Computed values

[r2SCAN+rVV10] rhombohedral Ba3H2Si2O6 in R-3m: bulk elastic modulus = 77 GPa
[r2SCAN+rVV10] monoclinic Tl3ErTm2Te6 in C2/m (remark: 4f levels left out): energy above hull (E_hull) = 0.0 meV atom⁻¹, mass per unit volume = 7.83 g/cm^3, spin-orbit-corrected formation energy per atom = -1.173 eV/atom
[SevenNet-0 (machine-learned potential)] rhombohedral CaAl2P2 in R-3m: volume = 22 Å^3/atom
[r2SCAN+rVV10] monoclinic CaEuI4 in P2/m: principal component of the electric field gradient at the calcium site = 0.30 ×10²¹ V/m², asymmetry parameter of the electric field gradient at Ca = 0.07, absolute value of the nuclear quadrupole coupling constant of calcium = 0.294 MHz, highest zero-field quadrupole resonance frequency of the Ca nuclei = 0.063 MHz, principal component of the electric field gradient at the europium site = 2.04 ×10²¹ V/m², asymmetry parameter of the electric field gradient at Eu = 0.72
[band alignment in G0W0 (on r2SCAN's bands)] orthorhombic Bi2TeO6(131) slab in Cmce (remark: about 1.7 eV more on a face of like energy; the crystal distorts in a learned potential): height of the G0W0 conduction band minimum above the proton reduction level at pH 7 = -0.62 eV
[DFT-r2SCAN] orthorhombic Y2Ni5Si4 in Fmmm: Bader partial charge averaged over Y sites = 1.74 e, Bader partial charge averaged over Ni sites = -0.73 e, Bader partial charge averaged over Si sites = 0.04 e
[Boltzmann equation in r2SCAN] trigonal CaCd2As2 in P-3m1: ratio of coherence conductivity κc to total lattice thermal conductivity κL at 300 K (BTE with the r2SCAN functional) = 5.70 %, max-to-min anisotropy ratio of the phonon thermal conductivity at 300 K from r²SCAN BTE calculations = 1.21, smallest principal value of the lattice thermal conductivity tensor at 300 K from the Boltzmann transport equation with r²SCAN = 2.09 W/m·K, average phonon broadening relative to mode frequency at 300 K from the BTE with the r2SCAN functional = 3.79 %, average κL (r2SCAN, 300 K) = 2.4 W/m·K
[DFT-r2SCAN] cubic TiPdAuAl in F-43m: bulk elastic modulus = 165 GPa